First-principles data

compound  space group  system  functional  remark  result
Ca5Sn2Sb  I4/mcm, #140  neutral Sn-on-Ca antisite defect (9-fold site), periodic cell with 32 atoms  HISS  -  DOS within ~0.4 eV of E_F 0.230 states/eV per atom
Sr2Ni3IrSb4  P-4m2, #115  -  r2SCAN  -  magnetic moment per atom 0.01 Bohr magnetons per atom
Pd3Au5  Cmmm, #65  -  r2SCAN  -  Pd 4d contribution to N(E_F) in states per eV per Pd atom 0.38; Au 5d contribution to N(E_F) in states per eV per Au atom 0.11
As substituting for Si at the HfSi2(010)/Si(001) interface  -  at a coverage of 1.69 × 10¹⁴ atoms cm⁻²  r2SCAN  an idealized interface; this method failed its lab check  change in electron barrier height upon doping -0.05 eV